When Gd2CuO4 (gadolinium cuprate) (Cmce, no. 64) is calculated with HSE06 hybrid DFT, the calculated direct band gap is 3.15 eV.
When the (110) surface of K2NaCrF6 (Fm-3m) (8.8 Å film) is calculated with r2SCAN+rVV10 (remark: doubtful: it includes the strain energy of another functional's geometry), the surface energy γ is 0.63 J/m².
When a Li substitutional on Cu (LiCu) in Cu3Au-type Cu3Pd (1 in 24) is calculated with r2SCAN meta-GGA, the DOS within ~0.4 eV of EF is 0.344 states/eV per atom.
When the (11-20) MoTe15O48 surface (R-3, no. 148) is calculated with r2SCAN meta-GGA, the surface energy γ is 1.34 J/m².
We ran r2SCAN meta-GGA on Ga3Pt2La3 (Cmcm, no. 63) and found that its volume-normalized absorption cross section of a small nanosphere in water (400–700 nm) is 24 μm²/μm³ and its volume-normalized absorption cross section of a small nanosphere in water (700–1350 nm) is 5.7 μm²/μm³.
When Ba5GeBi2 (Pnma, no. 62) is calculated with r2SCAN+rVV10, the hole effective mass along b is 0.90 mₑ, the hole effective mass along the a axis is 1.0 mₑ and the hole effective mass along [001] is 2.9 mₑ.
When RbPF6 (R-3m) is calculated with r2SCAN shifted to the HSE06 gap, the n(0) is 1.37, the optical dielectric constant is 1.87, the refractive index at a wavelength of 589 nm is 1.37, the long-wavelength refractive-index anisotropy is 0.001, the birefringence at 589 nm is 0.001 and the Abbe value is 150.
When Fe2Er3Ge3 (Cmcm, no. 63) is calculated with r2SCAN meta-GGA, the n(Er 5d) per atom summed over filled states is 2.2, the centroid of the occupied Er 5d PDOS (EF = 0) is -2.48 eV, the n(Fe 3d) per atom summed over filled states is 6.7, the centroid of the occupied Fe 3d PDOS (EF = 0) is -2.67 eV, the n(Ge 4s) per atom summed over filled states is 1.4 and the centroid of the occupied Ge 4s PDOS (EF = 0) is -9.05 eV.
When Ca7Sb3O2 (I4/mmm, no. 139) is calculated with r2SCAN meta-GGA, the reflectivity (450 nm) is 33 %, the reflectivity (550 nm) is 24 %, the reflectivity (633 nm) is 18 % and the reflectivity (650 nm) is 18 %.
We ran r2SCAN+rVV10 shifted to the HSE06 gap on ULa2Tl3Te6 (C2/m, no. 12) and found that its n(589 nm) at 41° from the b axis is 2.89, its refractive index at 589 nm for light polarized at 41° to a is 2.94 and its refractive index at 589 nm normal to the ab plane is 3.18.
When ZnCdSb2 (Pca21, no. 29) is calculated with r2SCAN meta-GGA, the calculated direct band gap is 0.60 eV.
When a neutral O vacancy in SnGeO4 (I41md) is calculated with HSE06 hybrid DFT, the total magnetic moment difference (cell with one vacancy minus perfect cell) is 0.00 μ_B.
We ran r2SCAN+U+rVV10 on MnCaLi2Cl8 (P-1, no. 2) and found that its electron effective mass for density of states calculations is 1.9 mₑ, its effective density of states for electrons at T = 300 K is 6.8e+19 cm^-3, its energy separation to the next conduction band of the same spin is 0.45 eV, its separation between the spin-up and spin-down conduction band minima is 2.04 eV, its hole effective mass is 4.6 mₑ and its hole DOS effective mass is 4.8 mₑ.
When Ga2Ni3Zr (P63/mmc, no. 194) is calculated with r2SCAN meta-GGA, the real permittivity ε′ at 633 nm is 1.8 and the absorptive part ε2 of the complex permittivity for 633 nm light is 18.
When Rb2PoBr2Cl4 (I4/m, no. 87) is calculated with r2SCAN+rVV10, the electron effective mass for density of states calculations is 1.9 mₑ, the effective density of states for electrons at T = 300 K is 6.8e+19 cm^-3, the gap to the next-higher conduction band is 0.67 eV, the hole effective mass is 1.8 mₑ, the hole DOS effective mass is 2.1 mₑ and the effective density of states for holes at T = 300 K is 7.7e+19 cm^-3.
When MgAu2In2 (Pmmn) is calculated with r2SCAN meta-GGA, the atomic volume is 21.2 Å³/atom.
We ran HSE06 + SOC on the Al0.25Ga0.75As0.5Sb0.5–In0.0625Al0.9375As0.5625Sb0.4375 heterointerface (substrate: InP(001)) and found that its electron barrier from Al0.25Ga0.75As0.5Sb0.5 into In0.0625Al0.9375As0.5625Sb0.4375 is 0.173 eV, its hole barrier from Al0.25Ga0.75As0.5Sb0.5 into In0.0625Al0.9375As0.5625Sb0.4375 is 0.300 eV, its calculated Eg(Al0.25Ga0.75As0.5Sb0.5) is 1.060 eV and its calculated Eg(In0.0625Al0.9375As0.5625Sb0.4375) is 1.533 eV.
We ran r2SCAN+rVV10 on SnMgCu2Te4 (I-4, no. 82) (at 300 K) and found that its upper cut-off frequency enclosing 50% of the integrated spectral thermal conductivity κ(ω) is 28 1/cm and its upper cut-off frequency enclosing 90% of the integrated spectral thermal conductivity κ(ω) is 62 1/cm.
When NiCl3 (nickel trichloride) (P312, no. 149) is calculated with r2SCAN+U+rVV10, the effective density of states for holes at T = 300 K is 5.3e+20 cm^-3, the valence-band separation Ev1 − Ev2 within the VBM spin channel is 0.00 eV and the E_VBM − E_VBM(opposite spin) is 0.06 eV.
When IrPt3Si2 (P-4m2, no. 115) is calculated with OFR2, the DOS within ~0.2 eV of EF is 0.149 states/eV per atom.
We ran r2SCAN meta-GGA on the (11-1) Ca2Ba3Si2N6 surface (C2/c, no. 15) (terminated by half a layer of Ca over N) and found that its unoccupied surface-state depth (Ec − Ess) is 1.01 eV and its tensile surface stress τ averaged over in-plane directions is 1.3 N/m.
When Mn12Nb (I-4m2, no. 119) is calculated with r2SCAN meta-GGA, the n(Nb 4d) per atom summed over filled states is 4.6, the centroid of the occupied Nb 4d PDOS (EF = 0) is -1.46 eV, the n(Mn 3d) per atom summed over filled states is 5.6 and the centroid of the occupied Mn 3d PDOS (EF = 0) is -3.14 eV.
When electron carriers in Cu2ZnGeSe4 (copper zinc germanium selenide) (I-4, no. 82) is calculated with HSE06 + SOC, the peak thermoelectric power factor per relaxation time at 300 K for a thermopower magnitude of 100 μV/K or more is 1.6 ×10¹⁰ W/(m K² s).
When Al5Cu4 (P-1, no. 2) is calculated with MACE-MPA-0 (machine-learned potential), the atomic volume is 13.9 Å³/atom.
We ran r2SCAN+rVV10 with HSE06 band edges on antisite Li on the Sc sublattice (LiSc) in ScLiCs2Cl6 (R-3m, no. 166) (site 3a at 0 0 0, in the growth that favours it most) (remark: further charges may be stable) and found that its formation energy in the 0 charge state with the Fermi level at the valence band maximum is 3.11 eV, its formation energy in the -1 charge state with the Fermi level at the valence band maximum is 3.65 eV and its formation energy in the -2 charge state with the Fermi level at the valence band maximum is 6.01 eV.
When P-3m1 HfTe2(0001) on R-3m Bi2GeTe4(0001) is calculated with r2SCAN+rVV10 (remark: this method failed a lab check: work of separation), the work of interfacial separation is 0.26 J/m².
When ZrS2I2 (P-1, no. 2) is calculated with r2SCAN+rVV10, the modulus of rigidity is 10.2 GPa, the Young's modulus E is 25.9 GPa, the Poisson coefficient is 0.27, the ρ is 4.40 g/cm³, the bulk modulus is 16.1 GPa and the universal anisotropy index A^U is 3.7.
We ran r2SCAN+rVV10 on C13H8AgF3N4O3S2 (P-1) and found that its effective mass of electrons is 3.30 mₑ.
When Cd4CuPd5 (P4/mmm, no. 123) is calculated with r2SCAN meta-GGA, the atomic volume is 16.3 Å³/atom.
When the (001) Ga2Ca3O6 surface (I4/mmm, no. 139) is calculated with r2SCAN meta-GGA, the surface energy γ is 1.02 J/m².
We ran r2SCAN meta-GGA on a neutral Cu vacancy (VCu) in pyrite-type copper diselenide (Cu-rich) and found that its E_f (unrelaxed) is 1.00 eV and its change in net magnetisation is 0.0 μ_B.
We ran MACE-MPA-0 (machine-learned potential) on Sn2ZnMgAs4 (I-4, no. 82) and found that its second-order elastic constant C44 is 26.45 GPa, its ν_VRH is 0.342, its longitudinal wave velocity of the polycrystalline aggregate is 4.152 km s⁻¹, its aggregate shear-wave velocity VS is 2.033 km s⁻¹ and its Debye temperature from elastic wave velocities is 225.6 K.